compound  space group  case  functional  remark  result
LaRhSn  P-62m  (10-10) face, 12.8 Å slab  r2SCAN  -  density of states N(E) averaged over approximately E_F ± 0.2 eV 0.648 states/eV per atom
Rb3Ag2NiCl8  P-3m1  -  r2SCAN+U+rVV10  -  shortest Ag–Cl distance 2.37 Å; shortest Ni–Cl distance 2.37 Å; shortest Rb–Cl distance 3.08 Å
CsHBrI  Pm  -  PET-MAD-S 1.6 (machine-learned potential)  without LO-TO splitting  highest Γ-point phonon frequency 1155 cm^-1
Rb3KVCl6  R-3c  -  r2SCAN+U+rVV10  -  energy above the hull (EAH) 0.0 meV/atom; ρ 2.89 g/cc
PuSeF  P21/m  -  r2SCAN  -  energy above the hull (EAH) 41 meV/atom; cohesive energy (E_coh) 5.12 eV atom⁻¹; ρ 7.75 g/cc; formation energy E_f calculated with spin–orbit coupling (SOC) -2.872 eV atom⁻¹
CuFeAlO4  P21  -  r2SCAN+U  -  highest phonon frequency ω_max 761 cm^-1; maximum ω_LO(Γ) 761 cm^-1; average phonon frequency ⟨ω⟩ 391 cm^-1; θ_D (from mean phonon frequency) 749 K; widest gap in the phonon density of states 7 cm^-1; vibrational energy at 0 K 72.6 meV/atom
Al2Se2S  I41md  -  r2SCAN+rVV10  -  calculated VBM–CBM gap 3.02 eV
Ba4Ag3In  Pmm2  -  r2SCAN  -  G-modulus 10 GPa; Young's modulus of elasticity 25 GPa
Au4In  P21/c  -  r2SCAN  -  real part of the dielectric constant at a wavelength of 633 nm -14; absorptive part ε_2 of the complex permittivity for 633 nm light 16
SrTeO3  C2  -  r2SCAN  -  n(Te 5s) per atom summed over filled states 1.3; barycentre of the filled part of the Te 5s band referenced to the valence band edge E_v -7.85 eV; n(Te 5p) per atom summed over filled states 2.0; barycentre of the filled part of the Te 5p band referenced to the valence band edge E_v -3.74 eV; n(O 2p) per atom summed over filled states 5.1; barycentre of the filled part of the O 2p band referenced to the valence band edge E_v -1.95 eV
Zr2MnGe2  C2/m  -  r2SCAN  metallic, and in good metals electrons carry most of the heat  bulk/shear modulus ratio 1.54; longitudinal wave velocity 5.69 km s⁻¹; v_t 3.36 km s⁻¹; mean sound velocity v_m 3.72 km s⁻¹; Debye temperature 424 K; κ_ph,min 1.0 W/m-K
Co3Cr3Te2O16  Cm  -  r2SCAN+U  -  n(Co 3d) per atom summed over filled states 7.1; barycentre of the filled part of the Co 3d band referenced to the valence band edge E_v -2.64 eV; n(Cr 3d) per atom summed over filled states 4.0; barycentre of the filled part of the Cr 3d band referenced to the valence band edge E_v -2.69 eV; n(Te 5s) per atom summed over filled states 0.8; barycentre of the filled part of the Te 5s band referenced to the valence band edge E_v -10.40 eV
SrIn2Sn  P21/m  -  r2SCAN  -  L* 81; a* value -1; b* coordinate in CIELAB colour space 1; C* (CIELAB color) 2
BiNiO3  R-3  -  r2SCAN+U  metallic, and in good metals electrons carry most of the heat  bulk/shear modulus ratio 2.86; longitudinal wave velocity 4.95 km s⁻¹; v_t 2.42 km s⁻¹; mean sound velocity v_m 2.72 km s⁻¹; Debye temperature 348 K; κ_ph,min 1.0 W/m-K
C2H7N3S2  P-1  -  vdW-DF2  -  calculated VBM–CBM gap 1.41 eV
TiNb3CN3  R3m  -  PET-MAD-S 1.6 (machine-learned potential)  -  volume per atom 10.7 A^3/atom
SrNi2Ir  R-3m  -  r2SCAN  -  elastic tensor component C11 265 GPa; elastic tensor component C12 112 GPa; elastic tensor component C13 14.4 GPa; elastic tensor component C33 134 GPa; elastic tensor component C44 11.2 GPa; elastic tensor component C14 4.7 GPa
C12H14BrCuN2  P-1  -  r2SCAN+rVV10  -  EFG V_zz (Cu) 14.2 ×10²¹ V/m²; (V_xx − V_yy)/V_zz at the Cu site 0.40; modulus of the copper nuclear quadrupole coupling e²Qq/h 75.7 MHz; highest nuclear quadrupole resonance frequency of copper 38.8 MHz; EFG V_zz (Br) 11.1 ×10²¹ V/m²; (V_xx − V_yy)/V_zz at the Br site 0.24
K3NiNp2O9  P3m1  -  r2SCAN+U  -  EFG V_zz (Ni) -0.01 ×10²¹ V/m²; (V_xx − V_yy)/V_zz at the Ni site 0.00; modulus of the nickel nuclear quadrupole coupling e²Qq/h 0.039 MHz; highest nuclear quadrupole resonance frequency of nickel 0.020 MHz
ordered Mg0.5Zn0.5O  Pmc21  Fe dopant on a Mg site (FeMg), growth conditions giving the lowest defect formation energy  r2SCAN with HSE06 band edges  -  formation energy E_f of the defect with charge +1 for a Fermi level at the top of the valence band -2.75 eV
Ba3V2Se8  R-3m  -  r2SCAN+rVV10 shifted to the HSE06 gap  -  n_o(589 nm) 3.38; c-axis refractive index at 589 nm 3.70
HfTa4Nb  P-3m1  -  r2SCAN  -  bare plasma frequency ω_pl 6.12 eV; v_F,rms 4.44 ×10⁵ m/s; interconnect figure of merit ρλ 6.51 ×10⁻¹⁶ Ω m²; minimum plasma energy ħω_p 5.94 eV; largest principal plasma frequency 6.47 eV; product of resistivity and electron mean free path along the most favourable axis 6.20 ×10⁻¹⁶ Ω m²
KNa4CuO2S  P4/mmm  -  HSE06  -  calculated min. direct gap 3.26 eV; calculated E_g (with SOC) 3.06 eV
TlGdCu2F8  I422  -  r2SCAN+U  -  ΔH_f -2.71 eV atom⁻¹